DFT results

crystal & symmetry & functional & result \\
\hline
A-type scandium oxide & - & PET-OMat-S (machine-learned potential) & unit cell volume 56.36 Å³; number of atoms in the cell 5 \\
BaPdZn$_2$ & R$\bar{3}$m & PET-OMAD-S (machine-learned potential) & unit cell volume (hexagonal axes) 280.4 Å³; number of formula units Z 3 \\
La3OS3 & Pnma & r2SCAN meta-GGA & unit cell volume (Z = 4) 648.5 Å³ \\
KInCl$_3$ & R$\bar{3}$ & N12 & unit cell volume (hexagonal axes, 30 atoms) 946.8 Å³ \\
γ-dicalcium silicate & - & HSE06 hybrid DFT & unit cell volume (Z = 4) 385.8 Å³ \\
LiPdAlSi & F$\bar{4}$3m & r2SCAN meta-GGA & unit cell volume (Z = 4) 217.6 Å³ \\
Ti$_2$SiGe & Cmmm & r²SCAN-L & unit cell volume (8 atoms) 122.6 Å³ \\
TiCu2Ga & P63/mmc & MS0 & unit cell volume (8 atoms) 108.9 Å³ \\
NbSnS$_4$ & P$\bar{6}$m2 & PBE+D3(BJ) & unit cell volume (6 atoms) 120.0 Å³ \\
MnRhPt$_6$ & I4/mmm & SevenNet-l3i5 (machine-learned potential) & unit cell volume (16 atoms) 244.7 Å³; volume per atom 15.29 Å³ \\
ScZrNi$_4$Ga$_2$ & P$\bar{6}$m2 & DFT-LDA & unit cell volume (Z = 1) 109.4 Å³ \\
Y$_{18}$O$_{18}$(CN$_2$)$_6$Te$_2$Se & P$\bar{3}$1m & r2SCAN meta-GGA & unit cell volume 861.8 Å³; number of formula units Z 1 \\
Sc$_2$RuAu & Fm$\bar{3}$m & DFT (PBEsol) & unit cell volume (Z = 4) 275.4 Å³; volume per atom 17.21 Å³ \\
BaWTeO$_5$F$_2$ & P2$_1$/c & r²SCAN+rVV10 & unit cell volume 592.0 Å³; number of atoms in the cell 40 \\
Hf$_2$BiN & P6$_3$/mmc & HSE06 hybrid DFT & unit cell volume (8 atoms) 139.7 Å³; volume per atom 17.47 Å³ \\
Fr$_2$Sr$_2$BiAs & P2$_1$/m & r²SCAN+rVV10 & unit cell volume 504.4 Å³; number of atoms in the cell 12 \\
Ti$_5$Cr & P$\bar{1}$ & HSE06 hybrid DFT & unit cell volume 96.76 Å³; number of atoms in the cell 6 \\
MnAgZn & P4/nmm & DFT (PBEsol) & unit cell volume 80.64 Å³; number of formula units Z 2; volume per atom 13.44 Å³ \\
LaTiSbS6 & Cmc21 & r²SCAN+rVV10 & unit cell volume 800.6 Å³; number of atoms in the cell 36 \\
LuB$_2$C$_2$ & P4/mbm & DFT (PBEsol) & unit cell volume 94.90 Å³; number of formula units Z 2; volume per atom 9.490 Å³ \\
K$_2$LaYO$_4$ & C2/m & r2SCAN meta-GGA & unit cell volume (Z = 2) 276.8 Å³ \\
ThRh3As2 & C2/m & r2SCAN meta-GGA & unit cell volume 623.9 Å³; number of atoms in the cell 36 \\
AsSe$_2$ & C2 & r²SCAN+rVV10 & unit cell volume (24 atoms) 635.5 Å³ \\
Zn$_2$OCl$_2$ & Fddd & r2SCAN meta-GGA & unit cell volume 676.4 Å³; number of atoms in the cell 40 \\
strontium orthostannate & Cmce & r2SCAN meta-GGA & unit cell volume 416.2 Å³; number of formula units Z 4 \\
In3AlAsSb3 & Cm & DFT (PBEsol) & unit cell volume 506.6 Å³; number of formula units Z 2 \\
V2Fe2Co2GaAl & P-4m2 & r2SCAN meta-GGA & unit cell volume 94.48 Å³; number of formula units Z 1; volume per atom 11.81 Å³ \\
Sn$_2$Sb$_2$Te$_4$S & P$\bar{3}$m1 & r2SCAN meta-GGA & unit cell volume (Z = 1) 284.1 Å³ \\
NaYb$_2$OsO$_6$ & Pmn2$_1$ & r2SCAN meta-GGA & unit cell volume (20 atoms) 266.0 Å³; volume per atom 13.30 Å³ \\
TaNbV2Al2 & Imm2 & BEEF-vdW & unit cell volume 187.7 Å³; number of atoms in the cell 12 \\
niobium arsenide & I4$_1$md & r2SCAN meta-GGA & unit cell volume 140.6 Å³; number of formula units Z 4; volume per atom 17.58 Å³ \\
GeSiC$_2$ & P$\bar{6}$m2 & HSE06+D3(BJ) & unit cell volume 56.12 Å³; number of formula units Z 1 \\